DFT results

V₁₅Ta (Cmmm, no. 65) was studied in r²SCAN, where its cell volume V equals 436.1 Å³, its number of atoms in the cell equals 32 and its volume per atom equals 13.63 Å³.

orthorhombic yttrium fluoride was studied in PET-OMat (a learned potential that was trained on PBE), at its own relaxed structure and not DFT's, where its cell volume V equals 206.2 Å³ and its number of formula units Z equals 4.

Sr₂RhO₄ (distrontium rhodate) (I4/mmm, no. 139) was studied in PBEsol, where its cell volume V (14 atoms) equals 188.2 Å³.

YCuTe2 (P3m1) was studied in r²SCAN, where its cell volume V (Z = 1) equals 112.8 Å³ and its volume per atom equals 28.21 Å³.

Within optB88-vdW, ordered Sn₀.₅Ge₀.₅N (Ima2, no. 46) is found to have a cell volume V of 236.3 Å³ and a number of atoms in the cell of 16.

Within r²SCAN, Zr2PdSi2 (Immm) is found to have a cell volume V (Z = 2) of 169.9 Å³.

Within HISS, Mg₃ZrTi₂Pd₆ (Immm, no. 71) is found to have a cell volume V of 387.3 Å³ and a number of formula units Z of 2.

Within PBEsol, Li₃Al₂ (R3̄m, no. 166) is found to have a cell volume V (hexagonal axes, 15 atoms) of 238.1 Å³ and a volume per atom of 15.87 Å³.

Al₂NP (P3̄m1, no. 164) was studied in LDA, where its cell volume V equals 45.68 Å³, its number of formula units Z equals 1 and its volume per atom equals 11.42 Å³.

Within PBE, LiNbO3-type manganese metastannate is found to have a cell volume V (hexagonal axes) of 370.5 Å³, a number of formula units Z of 6 and a volume per atom of 12.35 Å³.

Ba2Er2O5 (C2/m) was studied in rigid-ion Morse (force field), where its cell volume V equals 305.1 Å³ and its number of atoms in the cell equals 18.

Mg₃P₂ (magnesium phosphide) (P3̄m1, no. 164) was studied in PBE, where its cell volume V (Z = 1) equals 99.81 Å³.

Within PBEsol+D3(BJ), ordered Mg₀.₅Zn₀.₅O (R3̄m, no. 166) is found to have a cell volume V (hexagonal axes, 12 atoms) of 111.9 Å³.

Within MACE-MPA-0 (machine-learned potential), LiBaP (P-6m2) is found to have a cell volume V of 77.80 Å³ and a number of formula units Z of 1.

CsSiS3 (P-1) was studied in PBEsol, where its cell volume V equals 273.9 Å³ and its number of formula units Z equals 2.

Within MS-B86bl, tetragonal lead titanate (remark: doubtful: it relaxed to a cell whose proportions differ from the given one's by over 8%) is found to have a cell volume V of 69.34 Å³ and a number of formula units Z of 1.

Hf₂V (P4/nmm, no. 129) was studied in PET-OMat-S (machine-learned potential), where its cell volume V equals 116.5 Å³, its number of formula units Z equals 2 and its volume per atom equals 19.41 Å³.

Within r²SCAN, Cs₂AgCl (Cmcm, no. 63) is found to have a cell volume V (Z = 4) of 714.6 Å³ and a volume per atom of 44.66 Å³.

CsCu₂Cl₃ (Cmcm, no. 63) was studied in PBEsol, where its cell volume V equals 612.4 Å³ and its number of formula units Z equals 4.

Within r²SCAN, Ba₄YCo₃O₁₂ (C2/m, no. 12) is found to have a cell volume V of 538.4 Å³ and a number of formula units Z of 2.

Within r²SCAN, Zr₄Tc₃Pt (Im3̄m, no. 229) is found to have a cell volume V (16 atoms) of 284.5 Å³.

CaAg₃Sb₂ (Immm, no. 71) was studied in r²SCAN, where its cell volume V (Z = 4) equals 565.0 Å³.

Within PBEsol, YAu₄Ag₂ (I4/mmm, no. 139) is found to have a cell volume V of 264.4 Å³, a number of formula units Z of 2 and a volume per atom of 18.88 Å³.

Ca₃Ag₂Zn (P4/mmm, no. 123) was studied in MACE-MPA-0 (machine-learned potential), where its cell volume V (Z = 1) equals 153.5 Å³.